Calculated properties

* CaCu5-type ThIr5: DFT-PBE theoretical density 18.44 g/cc, energy relative to competing phases 33 meV/atom, cohesive energy (E_coh) 7.58 eV atom⁻¹, D(EF) 1.11 per eV per atom
* Ba2NCl (R-3m, rhombohedral): DFT-PBE theoretical density 4.77 g/cc, energy relative to competing phases -78 meV/atom, cohesive energy (E_coh) 3.97 eV atom⁻¹
* LiIrS2 (R-3m): DFT-r2SCAN theoretical density 6.78 g/cc, energy relative to competing phases 63 meV/atom, cohesive energy (E_coh) 4.48 eV atom⁻¹
* K2NaOI (Cmcm): r2SCAN+rVV10 theoretical density 2.74 g/cc, cohesive energy (E_coh) 2.83 eV atom⁻¹